Simulation summary

Task: estimate the r²SCAN result for the carbon-vacancy pair (C_N–V_Ga) in wurtzite GaN [P63mc] (remark: C_N–v_Ga can rearrange into a lower defect).
Answer: metastable (2-/-) charge transition level above the VBM 1.35 eV and metastable (3-/2-) charge transition level above the VBM 1.73 eV

Q: What does r²SCAN give for Y3Cu2 [P4/mbm] (remark: metallic, and in good metals electrons carry most of the heat)?
A: The K/μ is 2.44, the longitudinal wave velocity is 4.20 km/s, the transverse wave speed cT is 2.16 km/s, the Debye velocity is 2.42 km/s, the Debye temperature TD is 251 K and the κph,min is 0.58 W/m-K.

Task: estimate the GGA-PBEsol result for Ga2IrSc5 [I4/mmm] (remark: without LO-TO splitting).
Answer: highest phonon wavenumber at q = 0 (without LO–TO splitting) 288 1/cm

Task: estimate the r²SCAN result for Si substituting for Ge (site 2 of 2) in Fe15GaGe4 [P4/mmm] (25% Si).
Answer: length of lattice vector a 3.646 Å, unit-cell parameter c 18.21 Å, mean dopant-site bond length (CN = 12) 2.550 Å and change in cell volume per atom -1.113 %